## AuBa4 (space group Pm-3m)
r²SCAN results
ratio of absorption cross-section to particle volume for a small sphere suspended in water at wavelengths of 400 to 700 nm: 63 μm²/μm³
ratio of absorption cross-section to particle volume for a small sphere suspended in water at wavelengths of 700 to 1350 nm: 7.7 μm²/μm³

## ThRu4As10P2 (space group C2/m)
GGA-PBEsol results
ρ_calc: 8.09 g cm⁻³
energy above the convex hull of competing phases: 18 meV per atom

## ordered Hf0.25Zr0.75Rh (space group P4/mmm)
r²SCAN results
stiffness matrix element C11: 184 GPa
stiffness matrix element C12: 178 GPa
stiffness matrix element C13: 170 GPa
stiffness matrix element C33: 198 GPa
stiffness matrix element C44: 43.8 GPa
stiffness matrix element C66: 44.7 GPa

## ZnCuPdTi (space group F-43m)
r²SCAN results
unscreened free-carrier plasma energy ħω_p: 4.12 eV
lowest-energy plasmon: 13.39 eV
−Re(ε)/Im(ε) at a wavelength of 633 nm: 0.02
αs (opaque sample): 45 %
luminous transmittance of a 10 nm thick film: 31 %
average interband contribution to Im(ε) in the 800–2500 nm range: 34

## orthorhombic yttrium orthoaluminate, substitutional Eu impurity at the Y site (Eu(Y))
HSE results
zero-phonon line (ZPL) for hole capture at q = -1: 4.20 eV
reorganisation energy λ for hole capture by a centre of charge -1: 1.07 eV
average phonon energy ⟨ħω⟩ for hole trapping at a defect of charge -1: 70 meV
S (Huang–Rhys, lower bound) for h⁺ capture at q = -1: 15.4
peak emission energy Eem for hole capture at charge -1 (if radiative): 3.13 eV

## Zr2In9 (space group P-3m1)
r²SCAN results
reflectivity (450 nm): 61 %
reflectivity (550 nm): 65 %
reflectivity (633 nm): 65 %
reflectivity (650 nm): 65 %

## CdAuCaGe2 (space group I-4m2)
MACE-MPA-0 (machine-learned potential) results
volume: 21.7 Å3/atom

## HfSSe/GaS heterobilayer
r2SCAN+rVV10 with HSE06 band edges results
remark: this method failed a lab check: barrier for holes
valence band offset Ev(GaS) − Ev(HfSSe): -0.635 eV

## SiN1.333 glass, substitutional Tl impurity at the Si site (Tl(Si)), mean over sites
r²SCAN results
remark: the same calculation in HSE06 failed its lab check in oxides; a learned potential made the glass
(0/-) defect level above the top of the valence band: 0.23 eV
(-/2-) defect level above the top of the valence band: 2.50 eV
(2-/3-) defect level above the top of the valence band: 2.22 eV
(-/3-) defect level above the top of the valence band: 2.36 eV

## V5Mn7O16 (space group P2_1/c)
r2SCAN+U results
mean Bader atomic volume of manganese: 10.3 Å³
mean Bader atomic volume of vanadium: 7.9 Å³
mean Bader atomic volume of oxygen: 12.6 Å³

## BiErSe3 (space group P2_1/m)
r²SCAN results
Fröhlich coupling constant αh: 1.7
dimensionless Fröhlich coupling strength for conduction electrons: 1.8

## InCd2AgSe4 (space group I-42m), conduction electrons
HSE06+SOC results
thermopower S with 1e+18 carriers/cm³ at 900 K: -360 μV/K
thermopower S with 1e+19 carriers/cm³ at 900 K: -178 μV/K
thermopower S with 1e+20 carriers/cm³ at 900 K: -62 μV/K

## AuAgBa4O6 (space group Cmcm), (100)-oriented surface, outermost layer O, subsurface O and 2 Ba, from the bulk band edges
HSE results
surface ionization potential: 3.40 eV

## Fe2Y2Si2B (space group C2/m)
r²SCAN results
magnetic moment: 0.00 μB per atom

## C20H16Br2CuN8S2 (space group P-1)
r2SCAN+rVV10 results
hole effective mass at 6° from [110]: 9.1 m_0

## sulvanite Cu3NbS4 (space group P-43m), interstitial Nb
HSE results
(2+/+) defect level above the top of the valence band: 0.73 eV
(2+/+) defect level below the bottom of the conduction band: 1.90 eV
(+/0) defect level above the top of the valence band: 1.97 eV
(+/0) defect level below the bottom of the conduction band: 0.65 eV
(0/-) defect level above the top of the valence band: 2.44 eV
(0/-) defect level below the bottom of the conduction band: 0.19 eV